{"formula": "amorphous Ni72Pt28", "xc": "r2SCAN meta-GGA", "remark": "a learned potential made the glass", "harmonic heat capacity (500 K) [J/(g K)]": 0.252, "harmonic heat capacity (600 K) [J/(g K)]": 0.253}
{"formula": "amorphous TiO2-Nb2O5-SiO2-Al2O3 (molar ratio 49:18.7:21.9:10.3)", "xc": "r2SCAN+rVV10", "remark": "a learned potential made the glass", "harmonic heat capacity (100 K) [J/(g K)]": 0.228, "harmonic heat capacity (150 K) [J/(g K)]": 0.359, "harmonic heat capacity (200 K) [J/(g K)]": 0.464, "harmonic heat capacity (250 K) [J/(g K)]": 0.546, "harmonic heat capacity (300 K) [J/(g K)]": 0.609, "harmonic heat capacity (400 K) [J/(g K)]": 0.696}
{"formula": "amorphous Si0.61Y0.39O1.38N0.28", "xc": "r2SCAN+rVV10", "remark": "a learned potential made the glass", "harmonic heat capacity (100 K) [J/(g K)]": 0.210, "harmonic heat capacity (150 K) [J/(g K)]": 0.327, "harmonic heat capacity (200 K) [J/(g K)]": 0.422, "harmonic heat capacity (250 K) [J/(g K)]": 0.498, "harmonic heat capacity (300 K) [J/(g K)]": 0.560, "harmonic heat capacity (400 K) [J/(g K)]": 0.648}
{"formula": "amorphous B39Si61 (density 2.450 g/cm³)", "xc": "r2SCAN+rVV10", "remark": "a learned potential made the glass", "harmonic heat capacity (500 K) [J/(g K)]": 1.01, "harmonic heat capacity (600 K) [J/(g K)]": 1.05}
{"formula": "amorphous In2O3-ZnO-SnO2 (36 mol% SnO2 and 24.2 mol% In2O3, balance ZnO)", "xc": "r2SCAN+rVV10", "remark": "a learned potential made the glass", "harmonic heat capacity (500 K) [J/(g K)]": 0.454, "harmonic heat capacity (600 K) [J/(g K)]": 0.467}
{"formula": "amorphous SnO2-In2O3-Ga2O3 (21.8 mol% In2O3 and 19 mol% Ga2O3, balance SnO2)", "xc": "r2SCAN+rVV10", "remark": "a learned potential made the glass", "harmonic heat capacity (100 K) [J/(g K)]": 0.166, "harmonic heat capacity (150 K) [J/(g K)]": 0.247, "harmonic heat capacity (200 K) [J/(g K)]": 0.309, "harmonic heat capacity (250 K) [J/(g K)]": 0.356, "harmonic heat capacity (300 K) [J/(g K)]": 0.390, "harmonic heat capacity (400 K) [J/(g K)]": 0.434}
{"formula": "amorphous As36S33Se31", "xc": "r2SCAN+rVV10", "remark": "a learned potential made the glass", "harmonic heat capacity (100 K) [J/(g K)]": 0.252, "harmonic heat capacity (150 K) [J/(g K)]": 0.310, "harmonic heat capacity (200 K) [J/(g K)]": 0.342, "harmonic heat capacity (250 K) [J/(g K)]": 0.361, "harmonic heat capacity (300 K) [J/(g K)]": 0.372, "harmonic heat capacity (400 K) [J/(g K)]": 0.385}
{"formula": "amorphous Al2O3-SrO-K2O (molar ratio 52.1:34.7:13.2)", "xc": "r2SCAN+rVV10", "remark": "a learned potential made the glass", "harmonic heat capacity (100 K) [J/(g K)]": 0.272, "harmonic heat capacity (150 K) [J/(g K)]": 0.399, "harmonic heat capacity (200 K) [J/(g K)]": 0.501, "harmonic heat capacity (250 K) [J/(g K)]": 0.581, "harmonic heat capacity (300 K) [J/(g K)]": 0.645, "harmonic heat capacity (400 K) [J/(g K)]": 0.731}
{"formula": "amorphous Ge50Se24As17S9", "xc": "r2SCAN+rVV10", "remark": "a learned potential made the glass", "harmonic heat capacity (100 K) [J/(g K)]": 0.230, "harmonic heat capacity (150 K) [J/(g K)]": 0.282, "harmonic heat capacity (200 K) [J/(g K)]": 0.309, "harmonic heat capacity (250 K) [J/(g K)]": 0.323, "harmonic heat capacity (300 K) [J/(g K)]": 0.331, "harmonic heat capacity (400 K) [J/(g K)]": 0.340}
{"formula": "amorphous SiO2-Al2O3-TiO2 (molar ratio 74:15.6:10.4)", "xc": "r2SCAN+rVV10", "remark": "a learned potential made the glass", "harmonic heat capacity (500 K) [J/(g K)]": 0.961, "harmonic heat capacity (600 K) [J/(g K)]": 1.02}
{"formula": "amorphous Se64Ge19Sb17", "xc": "r2SCAN+rVV10", "remark": "a learned potential made the glass", "harmonic heat capacity (500 K) [J/(g K)]": 0.288, "harmonic heat capacity (600 K) [J/(g K)]": 0.290}
{"formula": "amorphous W63B37", "xc": "r2SCAN meta-GGA", "remark": "a learned potential made the glass", "harmonic heat capacity (100 K) [J/(g K)]": 0.0972, "harmonic heat capacity (150 K) [J/(g K)]": 0.125, "harmonic heat capacity (200 K) [J/(g K)]": 0.145, "harmonic heat capacity (250 K) [J/(g K)]": 0.159, "harmonic heat capacity (300 K) [J/(g K)]": 0.169, "harmonic heat capacity (400 K) [J/(g K)]": 0.183}
{"formula": "amorphous Hf0.56Zr0.32Al0.12O1.64N0.2", "xc": "r2SCAN+rVV10", "remark": "a learned potential made the glass", "harmonic heat capacity (500 K) [J/(g K)]": 0.389, "harmonic heat capacity (600 K) [J/(g K)]": 0.403}
{"formula": "amorphous Sb23Sn9Te68", "xc": "r2SCAN+rVV10", "remark": "a learned potential made the glass", "harmonic heat capacity (500 K) [J/(g K)]": 0.197, "harmonic heat capacity (600 K) [J/(g K)]": 0.198}
{"formula": "amorphous Ta2O5-ZrO2-Al2O3-SiO2 (molar ratio 57.7:29.3:4.9:8.1)", "xc": "r2SCAN+rVV10", "remark": "a learned potential made the glass", "harmonic heat capacity (100 K) [J/(g K)]": 0.138, "harmonic heat capacity (150 K) [J/(g K)]": 0.204, "harmonic heat capacity (200 K) [J/(g K)]": 0.257, "harmonic heat capacity (250 K) [J/(g K)]": 0.296, "harmonic heat capacity (300 K) [J/(g K)]": 0.327, "harmonic heat capacity (400 K) [J/(g K)]": 0.367}
{"formula": "amorphous SiO2-P2O5 (molar ratio 90.7:9.3)", "xc": "r2SCAN+rVV10", "remark": "a learned potential made the glass", "harmonic heat capacity (100 K) [J/(g K)]": 0.262, "harmonic heat capacity (150 K) [J/(g K)]": 0.409, "harmonic heat capacity (200 K) [J/(g K)]": 0.534, "harmonic heat capacity (250 K) [J/(g K)]": 0.640, "harmonic heat capacity (300 K) [J/(g K)]": 0.730, "harmonic heat capacity (400 K) [J/(g K)]": 0.869}